First-principles data

- Cu3VS4 (P-43m, cubic), Ni incorporated on the Cu sublattice: the study of a defect (r2SCAN, along one configuration coordinate) room-temperature linewidth of the acceptor emission band 0.13 eV